First-principles data

- MgZnO2 (P4/mmm), +4.5% shear strain between [001] and [100]: PBE+D3(BJ) E_strained − E_unstrained 6.849 meV per atom, shearing stress (τ) 5.275 GPa
- AuCu3-type In₃Y (Pm3̄m), (001) in-plane biaxial strain of +1%, no out-of-plane cell relaxation: PET-OMat-S (machine-learned potential) E_strained − E_unstrained 1.681 meV per atom, mean in-plane stress (negative in compression) 1.034 GPa
- β-Li2SO4 (P21/c), -3% uniaxial strain along [010], other dimensions held: RPBE E_strained − E_unstrained 2.422 meV per atom, σ (uniaxial, tension positive) -2.014 GPa
- zinc blende indium(III) phosphide, -1% biaxial strain parallel to (111): PET-OMat-S (machine-learned potential) E_strained − E_unstrained 2.071 meV per atom, mean in-plane stress (negative in compression) -1.286 GPa
- chalcopyrite CuGaTe2 (I-42d), +1.6% biaxial strain in the (001) plane: r2SCAN+D3(BJ)-ATM E_strained − E_unstrained 3.063 meV per atom, mean in-plane stress (negative in compression) 1.141 GPa
- Al2BAs3 (P3m1), +3.6% shear strain between [1-100] and [0001]: PET-MAD-S 1.6 (machine-learned potential) E_strained − E_unstrained 3.403 meV per atom, shearing stress (τ) 1.603 GPa
- 3C-carborundum, -2% axial strain in the [001] direction: PET-OMAD-S (machine-learned potential) E_strained − E_unstrained 3.745 meV per atom, σ (uniaxial, tension positive) -5.715 GPa
- bcc elemental rubidium, +0.8% biaxial strain parallel to (001): r²SCAN (remark: doubtful: the k-mesh, or the interpolation on it, may be too coarse) E_strained − E_unstrained -0.058 meV per atom, mean in-plane stress (negative in compression) 0.000 GPa
- CdHg₂ZnS₄ (cadmium mercury zinc sulfide) (Cm), +4.5% shear deformation between [010] and [100]: GGA-PBE E_strained − E_unstrained 2.202 meV per atom, shearing stress (τ) 0.633 GPa
- LiZnN (F-43m), +3% biaxial strain in the (111) plane, other dimensions held: DFT-LDA E_strained − E_unstrained 16.59 meV per atom, mean in-plane stress (negative in compression) 8.947 GPa
- BGaP₂ (R3m), +3% axial strain in the [112̄0] direction: PET-MAD-S 1.6 (machine-learned potential) E_strained − E_unstrained 7.627 meV per atom, σ (uniaxial, tension positive) 5.168 GPa
- Mg3B5C (Amm2), +2.4% biaxial strain in the (010) plane: PET-OMAD-S (machine-learned potential) E_strained − E_unstrained 12.03 meV per atom, mean in-plane stress (negative in compression) 8.420 GPa
- fluorite-type SrCl2 (Fm-3m), +1% biaxial strain in the (110) plane: PET-MAD-S 1.6 (machine-learned potential) E_strained − E_unstrained 0.989 meV per atom, mean in-plane stress (negative in compression) 0.546 GPa
- MgO (Fm-3m), -1% biaxial strain in the (001) plane: rigid-ion Morse (force field) E_strained − E_unstrained 2.025 meV per atom, mean in-plane stress (negative in compression) -3.491 GPa
- KYS₂ (potassium yttrium sulfide) (R3̄m), +0.75% biaxial strain parallel to (0001): SevenNet-l3i5+D3(BJ) (machine-learned potential) E_strained − E_unstrained 0.809 meV per atom, mean in-plane stress (negative in compression) 0.681 GPa
- bismuth trichloride (BiCl₃), nanosheet, isotropic in-plane strain of -2.4%: PBEsol+D3 E_strained − E_unstrained 4.995 meV per atom, mean in-plane 2D stress (positive = tensile) -0.408 N/m
- GeN₈Sn₅ (Pm), +2% biaxial strain parallel to (001): MACE-MPA-0 (machine-learned potential) E_strained − E_unstrained 7.111 meV per atom, mean in-plane stress (negative in compression) 3.492 GPa
- Li₃In₂ intermetallic (R3̄m), +3% shear deformation between [11̄00] and [0001]: PET-OMAD-S (machine-learned potential) E_strained − E_unstrained 1.019 meV per atom, shearing stress (τ) 0.601 GPa
- W₃MoO₁₂ (tungsten molybdenum oxide) (Pmm2), +0.75% biaxial strain parallel to (100): MACE-MPA-0 (machine-learned potential) E_strained − E_unstrained 1.092 meV per atom, mean in-plane stress (negative in compression) 1.583 GPa
- O3-NaO₂Rh, +2% biaxial strain parallel to (112̄0): GGA-PBE E_strained − E_unstrained 6.301 meV per atom, mean in-plane stress (negative in compression) 4.273 GPa
- zinc blende beryllium selenide (F4̄3m), +1.5% [111] uniaxial strain, lateral dimensions fixed: DFT-LDA E_strained − E_unstrained 1.776 meV per atom, σ (uniaxial, tension positive) 2.582 GPa
- GaAl₃S₆ (gallium aluminum sulfide) (R3), +1.6% biaxial strain parallel to (0001): PET-OMat-S (machine-learned potential) E_strained − E_unstrained 5.311 meV per atom, mean in-plane stress (negative in compression) 2.921 GPa
- carbon (C) (R3̄m), -2% biaxial strain parallel to (0001): r2SCAN+rVV10 E_strained − E_unstrained 30.01 meV per atom, mean in-plane stress (negative in compression) -27.77 GPa
- zinc blende aluminium phosphide, +0.8% biaxial strain parallel to (110): DFT-LDA E_strained − E_unstrained 1.457 meV per atom, mean in-plane stress (negative in compression) 1.451 GPa
- Al₂AsSb (P4̄m2), -2% biaxial strain parallel to (001): PBEsol+SOC E_strained − E_unstrained 6.288 meV per atom, mean in-plane stress (negative in compression) -1.956 GPa
- Mg₃ZnO₄ (magnesium zinc oxide) (I4/mmm), (001) in-plane biaxial strain of +3.6%, no out-of-plane cell relaxation: GGA-PBE E_strained − E_unstrained 23.81 meV per atom, mean in-plane stress (negative in compression) 10.32 GPa
- WC-type zirconium monotelluride, +2.4% axial strain in the [0001] direction: r²SCAN E_strained − E_unstrained 5.483 meV per atom, σ (uniaxial, tension positive) 3.113 GPa
- TaWC₂ (tantalum tungsten carbide) (R3̄m), +2.4% axial strain in the [11̄00] direction: MACE-MPA-0 (machine-learned potential) E_strained − E_unstrained 6.083 meV per atom, σ (uniaxial, tension positive) 7.494 GPa
- palladium (Pd) (Fm3̄m), +2.4% [001] uniaxial strain, lateral dimensions fixed: GFN1-xTB (tight binding) E_strained − E_unstrained 4.668 meV per atom, σ (uniaxial, tension positive) 3.435 GPa
- delta-AlHO₂ (Pmn2₁), +1.5% biaxial strain parallel to (001): PBE+D3(BJ) E_strained − E_unstrained 3.973 meV per atom, mean in-plane stress (negative in compression) 5.730 GPa
- rock salt lanthanum monophosphide, +1.5% axial strain in the [001] direction: MACE-MPA-0 (machine-learned potential) E_strained − E_unstrained 2.602 meV per atom, σ (uniaxial, tension positive) 1.957 GPa
- NaCl-type strontium sulphide, +1.2% axial strain in the [111] direction: GGA-PBEsol E_strained − E_unstrained 0.757 meV per atom, σ (uniaxial, tension positive) 0.823 GPa